First-principles data

r²SCAN run on trigonal Sr₂Zn₂O₂TeSe in P3m1, no. 156 finished: calculated least direct gap with spin-orbit coupling = 1.22 eV
r2SCAN+rVV10 run on tetragonal YOI in P4/nmm, no. 129 finished: calculated least direct gap with spin-orbit coupling = 3.85 eV
r²SCAN run on Sr2Hg(BO3)2 in C2/m finished: calculated least direct gap with spin-orbit coupling = 1.96 eV
r2SCAN+rVV10 run on monoclinic CsAgHfSe₃ in P2₁/m, no. 11 finished: calculated least direct gap with spin-orbit coupling = 0.95 eV
r2SCAN+rVV10 run on Rb4OTe in Cmcm finished: calculated least direct gap with spin-orbit coupling = 1.44 eV
r²SCAN run on monoclinic Ba₂Bi₂Si₄O₁₃ in C2/c, no. 15 finished: calculated least direct gap with spin-orbit coupling = 3.99 eV
r²SCAN run on cubic Y₃Cu₃Sb₄ in I-43d, no. 220 finished: calculated least direct gap with spin-orbit coupling = 0.40 eV
r2SCAN+rVV10 run on triclinic Ba₂Po₃ in P-1, no. 2 finished: calculated least direct gap with spin-orbit coupling = 0.65 eV